First-principles data

When Na$_{3}$Sr$_{3}$Sb$_{2}$Bi (P-62m, #189) is calculated with r²SCAN, the hole effective mass m$_{h}$* harmonically averaged over directions is 0.306 m_0.

We ran HLE16 on AgZn$_{2}$AlO$_{4}$ (I-42m, #121) (remark: doubtful) and found that its hole effective mass m$_{h}$* harmonically averaged over directions is 2.505 m_0.